{"formula": "titania", "sg": "C2/m", "xc": "r2SCAN", "remark": "no self-trapped carrier was found", "electron self-trapping energy [eV]": 0.00}
{"formula": "In2UO6", "sg": "P321", "xc": "r2SCAN", "electron self-trapping energy [eV]": 0.63, "depth of the self-trapped electron's level [eV]": 1.30}
{"formula": "CsScW2O8", "sg": "P-3m1", "xc": "r2SCAN", "electron self-trapping energy [eV]": 0.44, "depth of the self-trapped electron's level [eV]": 2.00, "depth of the level of an electron self-trapped on W [eV]": 2.00}